First-principles data

[LDA] Al2PSb (R3m): unit cell volume (hexagonal axes) = 575.5 Å³, number of atoms in the cell = 24
[r²SCAN] Cd4Zn4S5Se3 (R3m): unit cell volume (hexagonal axes, 48 atoms) = 1132 Å³, volume per atom = 23.58 Å³
[r2SCAN+SOC] tetragonal MoAuZn (P4mm): unit cell volume = 92.51 Å³, number of atoms in the cell = 6
[r2SCAN+U+rVV10] monoclinic TlVI3 (C2/c): unit cell volume = 708.8 Å³, number of atoms in the cell = 20